Computed values

crystal & method & mean linear thermal expansion at 300 K in the full quasi-harmonic approximation by PBEsol [10⁻⁶/K] & experiment \\
\hline
AlB2-type B$_2$Zr & PBEsol, fully quasi-harmonic & 4.9 & linear thermal expansion coefficient = 6.88 10⁻⁶/K (293 to 1373 K) \\